| Crystal | Space group | Case | Method | Largest persistent d-electron local moment in the paramagnet [μ_B] | max. instantaneous d moment [μ_B] | m*/m_band |
|---|---|---|---|---|---|---|
| TiAg5 | P4/mmm, No. 123 | on the lattice of HfAg5 | PBEsol+DMFT | 0.701 | 1.804 | 1.453 |